Task: estimate the r2SCAN+U result for Ca₂Hg₂FeO₅ in R3̄m, No. 166.
Answer: theoretical density 6.41 g/cc and formation energy ΔEcp relative to the most competing phases 36 meV atom⁻¹

Task: estimate the GGA-PBE result for Cr₈NiZn in P4mm, No. 99 (ISPIN = 1).
Answer: theoretical density 7.65 g/cc, E_coh 3.82 eV per atom and total density of states (TDOS) at EF 1.14 per eV per atom

Q: What does r2SCAN+rVV10 give for Mn₅Fe₂Se₈ in I4̄m2, No. 119?
A: The theoretical density is 4.67 g/cc, the formation energy ΔEcp relative to the most competing phases is 47 meV atom⁻¹ and the E_coh is 3.94 eV per atom.

Task: estimate the r2SCAN+rVV10 result for RbCoBr₃ in R3̄c, No. 167.
Answer: theoretical density 4.66 g/cc, formation energy ΔEcp relative to the most competing phases 40 meV atom⁻¹ and E_coh 3.21 eV per atom

Q: What does r²SCAN give for Th₂SbO₃ in I4/mmm, No. 139?
A: The theoretical density is 9.18 g/cc, the formation energy ΔEcp relative to the most competing phases is 73 meV atom⁻¹, the E_coh is 7.13 eV per atom and the total density of states (TDOS) at EF is 0.09 per eV per atom.

Q: What does r2SCAN+U give for Li₂MnFeO₄ in P2/m, No. 10?
A: The theoretical density is 4.28 g/cc and the formation energy ΔEcp relative to the most competing phases is 45 meV atom⁻¹.

Task: estimate the r²SCAN result for Zr₄TiTc₄ in I4/mmm, No. 139.
Answer: theoretical density 8.39 g/cc, E_coh 6.20 eV per atom and total density of states (TDOS) at EF 0.797 per eV per atom

Task: estimate the r²SCAN result for BaSc₃N in Pm3̄m, No. 221.
Answer: theoretical density 4.48 g/cc, E_coh 3.97 eV per atom and total density of states (TDOS) at EF 1.149 per eV per atom

Q: What does GGA-PBE give for Ru5IrSi4 in P4/mmm (no spin)?
A: The theoretical density is 10.37 g/cc, the E_coh is 6.41 eV per atom and the total density of states (TDOS) at EF is 0.63 per eV per atom.

Q: What does GGA-PBE give for CuAuF₅ in P1̄, No. 2?
A: The theoretical density is 5.63 g/cc, the formation energy ΔEcp relative to the most competing phases is -2 meV atom⁻¹ and the E_coh is 3.02 eV per atom.

Q: What does r²SCAN give for Na₂Mn₅Sb₄ in R3̄m, No. 166?
A: The theoretical density is 4.91 g/cc, the formation energy ΔEcp relative to the most competing phases is 127 meV atom⁻¹ and the E_coh is 2.83 eV per atom.

Task: estimate the r2SCAN+rVV10 result for BiCdO₂Br in I4mm, No. 107.
Answer: theoretical density 7.68 g/cc and E_coh 3.48 eV per atom

Task: estimate the r2SCAN+D4 result for GeH₃Br in Cmc2₁, No. 36.
Answer: theoretical density 2.93 g/cc and formation energy ΔEcp relative to the most competing phases 47 meV atom⁻¹

Q: What does r2SCAN+rVV10 give for RbBa2Pt in P3m1?
A: The theoretical density is 4.22 g/cc, the E_coh is 3.32 eV per atom and the total density of states (TDOS) at EF is 0.59 per eV per atom.

Task: estimate the r2SCAN+rVV10 result for potassium sulfite in P3̄m1, No. 164.
Answer: theoretical density 2.53 g/cc, formation energy ΔEcp relative to the most competing phases 89 meV atom⁻¹ and E_coh 4.15 eV per atom

Task: estimate the GGA-PBE result for Ba₂ScMoO₆ in Fm3̄m, No. 225.
Answer: theoretical density 6.12 g/cc, E_coh 6.12 eV per atom and total density of states (TDOS) at EF 0.32 per eV per atom

Q: What does r2SCAN+rVV10 give for MgSi₂B₁₂ in Pnma, No. 62?
A: The theoretical density is 2.49 g/cc, the formation energy ΔEcp relative to the most competing phases is -26 meV atom⁻¹ and the E_coh is 5.94 eV per atom.

Q: What does r²SCAN give for Cs2SiF6 in Fm-3m?
A: The theoretical density is 3.86 g/cc, the formation energy ΔEcp relative to the most competing phases is -87 meV atom⁻¹ and the E_coh is 4.69 eV per atom.

Task: estimate the r2SCAN+D4 result for La2BiO3Br3 in P21/m.
Answer: theoretical density 6.60 g/cc

Experiment gives Mn2P (phase not stated) a density of 6.32 g/cm³ (hexagonal).
Q: What does r²SCAN give for dimanganese phosphide in Cmcm, No. 63?
A: The theoretical density is 6.10 g/cc, the E_coh is 3.61 eV per atom and the total density of states (TDOS) at EF is 0.541 per eV per atom.

Task: estimate the r2SCAN+rVV10 result for AuMo₂S₄Br in Cmm2, No. 35.
Answer: theoretical density 5.93 g/cc, formation energy ΔEcp relative to the most competing phases 28 meV atom⁻¹ and E_coh 4.44 eV per atom

Task: estimate the r2SCAN+rVV10 result for sodium trifluoroberyllate in Cc, No. 9.
Answer: theoretical density 2.49 g/cc, formation energy ΔEcp relative to the most competing phases 38 meV atom⁻¹ and E_coh 4.85 eV per atom

Task: estimate the r²SCAN result for barium tetrafluoroborate in C2/m, No. 12.
Answer: theoretical density 3.72 g/cc and formation energy ΔEcp relative to the most competing phases -94 meV atom⁻¹

In the lab, Gd2S3 (Pnma) shows a density of 6.15 g/cm³ (orthorhombic).
Task: estimate the GGA-PBE result for α-gadolinium sesquisulfide.
Answer: theoretical density 6.10 g/cc and formation energy ΔEcp relative to the most competing phases 6 meV atom⁻¹

Q: What does GGA-PBE give for LuAsS in Pnma, No. 62?
A: The theoretical density is 7.84 g/cc, the formation energy ΔEcp relative to the most competing phases is -18 meV atom⁻¹, the E_coh is 4.87 eV per atom and the total density of states (TDOS) at EF is 0.01 per eV per atom.

Q: What does r²SCAN give for LaSiAsO₆ in P312, No. 149?
A: The theoretical density is 5.34 g/cc, the formation energy ΔEcp relative to the most competing phases is 97 meV atom⁻¹ and the E_coh is 5.82 eV per atom.

Task: estimate the r2SCAN+U result for CsMoF₄ in P4/mmm, No. 123.
Answer: theoretical density 4.37 g/cc

Q: What does r²SCAN give for GdNb₃Te₆ in Cm, No. 8?
A: The theoretical density is 6.87 g/cc, the formation energy ΔEcp relative to the most competing phases is 66 meV atom⁻¹ and the E_coh is 4.46 eV per atom.

Experimentally, MnZrF6 (R-3) has a density of 3.18 g/cm³ (hexagonal, LiSbF6 type, X-ray density).
Q: What does r²SCAN give for manganese hexafluorozirconate in R3̄, No. 148?
A: The theoretical density is 3.32 g/cc and the E_coh is 5.38 eV per atom.

Task: estimate the r2SCAN+rVV10 result for TiAuCd₃ in P4/nmm, No. 129.
Answer: theoretical density 10.03 g/cc, formation energy ΔEcp relative to the most competing phases 13 meV atom⁻¹, E_coh 2.72 eV per atom and total density of states (TDOS) at EF 0.41 per eV per atom

Q: What does vdW-DF3-opt2 give for ScSiTe₃ in R3̄, No. 148?
A: The theoretical density is 5.07 g/cc and the formation energy ΔEcp relative to the most competing phases is -41 meV atom⁻¹.

Task: estimate the r²SCAN result for MgFeBeH6 in P4/n.
Answer: theoretical density 2.71 g/cc, formation energy ΔEcp relative to the most competing phases 104 meV atom⁻¹ and E_coh 2.78 eV per atom